Task: estimate the HSE06+D3 result for C18H10Cl2O2S2 (space group P-1, #2).
Answer: cell volume V (34 atoms) 389.6 Å³